First-principles data

* Au₂Al [Pnma], neutral gold monovacancy (VAu), Au-rich growth conditions, 4c site at fractional coordinates (0.09, 0.25, 0.12): r²SCAN E_form 0.45 eV
* MnZnGa4O8 [F-43m], -2% biaxial strain in the (111) plane: MACE-MPA-0 (machine-learned potential) V/N 10.8 Å3/atom
* ScVIr₂Sb₂ [I-42d]: r²SCAN V/N 19.5 Å3/atom
* CeCrS₃ [Pnma], at 300 kelvin: r²SCAN frequency at which the normalised accumulated lattice thermal conductivity reaches 50% 61 cm^-1, frequency at which the normalised accumulated lattice thermal conductivity reaches 90% 171 cm^-1
* Ga6Se5S [P3m1], +1.6% uniaxial strain along [1-100]: rVV10 V/N 25.3 Å3/atom
* tetragonal spinel LiZnNbO₄, at 300 kelvin: r²SCAN cubic anharmonicity of the forces at classical thermal amplitudes as a percentage of the harmonic term 17, percentage of the inverse lifetime of heat-carrying phonons due to four-phonon collisions 10, percent of lattice heat conduction due to interband phonon tunneling 10
* KHI₂ [P2₁/c]: r²SCANh εs 6.4
* In₂Te₅ [C2/m], start: r²SCAN: GW (G0W0 from r²SCAN) computed energy gap 1.18 eV
* Ga₅Al₂ [P4/mbm]: r²SCAN V/N 17.4 Å3/atom
* RuPtP [F-43m], -0.5% isotropic strain within the (110) plane: r²SCAN V/N 14.4 Å3/atom
* Li₂Ce₂O₂TeSe [P4mm]: r²SCAN NV (300 K) 6.5e+20 cm⁻³, energy separation to the next valence band of the same spin 0.08 eV, absolute VBM↑–VBM↓ separation 1.61 eV
* ScZrRhPd [F-43m]: r²SCAN B0 148 GPa
* Hf₅Ga₃B [P6₃/mcm]: r²SCAN real part of the dielectric function at 633 nm 1.0, imaginary dielectric function ε2(633 nm) 22
* CaLa5S6 [C2/m]: r²SCAN+rVV10 maximum ρλ over the transport axes 20.3 ×10⁻¹⁶ Ω m²
* Ba(NO₃)Cl [Pnma], potassium atom occupying a barium lattice site (KBa), host decomposition products as atomic reservoirs: r²SCAN with HSE06 band edges (remark: further charges may be stable) E_form (EF at midgap) 1.08 eV
* Kr [Fm-3m], 1.5 GPa: HSE06+BSE binding energy Eb of the lowest-energy direct exciton 1.309 eV, photon energy of the first optically allowed exciton resonance 7.495 eV, refractive index at 589 nm including excitonic effects 1.605; vs experimental value: Kr (fcc, Fm-3m) at ambient pressure: exciton binding energy 1.53 eV (Wannier series Rydberg from n>1 states; n=1 exciton deviates, exciton series spectra); Kr (solid, Fm-3m) at ambient pressure: refractive index 1.367 (at 589 nm, 67 K)
* BaVRuO₆(11-20) surface [P312], d_slab = 5.1 Å: r²SCAN+D3(BJ)-ATM (remark: not the ground state) largest on-site spin moment 0.454 μB
* Cd₂HgSnTe₄ [P1]: r²SCAN V/N 34.2 Å3/atom
* BeMgSn2As4 [I-4]: PET-OMat-S+D3(BJ) (machine-learned potential) (remark: without LO-TO splitting) highest Γ-point phonon frequency 512 cm^-1
* VPt3 [Pm-3m], +2% uniaxial strain along [111], other dimensions held: LAK (remark: doubtful) net magnetization 0.37 μ_B/atom; vs experimental value: unstrained VPt3 (Cu3Au type, Pm-3m): saturation moment per atom 0.0253 μB (atomically ordered)
* skutterudite EuRu₄Sb₁₂: r²SCAN longitudinal elastic wave velocity 4.54 km/s, shear sound velocity 2.50 km/s, Debye temp. 286 K; vs experimental value: Debye temperature 262 K (filled skutterudite, single crystal, calorimetric, with separate Einstein mode)
* CuSc5S8 [F-43m]: r²SCAN CBM effective mass 0.73 mₑ
* BaSrZrS₄ [P2₁/m]: DSH computed direct gap Eg,dir 4.071 eV
* Cs3V2Cl9 [P63/mmc]: r²SCAN+U+rVV10 average Bader volume per Cs atom 35.6 Å3, average Bader volume per V atom 9.3 Å3, average Bader volume per Cl atom 30.1 Å3
* CrRh₂Ir₄ [P-31m]: r²SCAN V/N 13.9 Å3/atom
* K4Nb2S11 [Pca21], on the r2SCAN+rVV10 structure: PBEsol-1/2 computed energy gap 1.73 eV
* reidite (ZrSiO4) [I41/a]: r²SCAN theoretical density 5.15 g/cm³, energy relative to competing phases 69 meV atom⁻¹, cohesive energy Ec 6.97 eV/atom; vs experimental value: density 5.16 g/cm³ (reidite, scheelite type)
* CsNa₂H₃ [Immm]: r²SCAN hole effective mass (harmonic mean over directions) 1.104 mₑ
* Sc₄Ni₂CuGa [R-3m]: r²SCAN maximum ρλ over the transport axes 13.2 ×10⁻¹⁶ Ω m²
* In₃SbS₆(001) surface [P2₁/m], S-terminated, with In, S and In beneath, from the bulk band edges: HSE06 conduction band minimum below the vacuum level 4.51 eV
* RuCoNi2Al4 [Amm2]: PBEsol formation energy from the elements -0.67 eV/atom
* La3Ni [Pnma], (100) surface, 3.5 Å film: PBEsol work function 3.01 eV